Computed values

With PBEsol, we obtain for orthorhombic TaMn4PtC2 (Immm) an electronic density of states near the Fermi level (within about 0.2 eV) of 0.992 states/eV per atom, a spin polarisation in the vicinity of the Fermi level of -3.30 % and a maximum local spin moment of 0.270 Bohr magnetons.
With PBEsol, we obtain for Sc3AlN4 (Cmmm) (-0.5% biaxial strain in the (001) plane) a strain energy Es of 0.856 meV atom⁻¹ and a mean in-plane stress σ∥ (positive = tensile) of -2.535 GPa.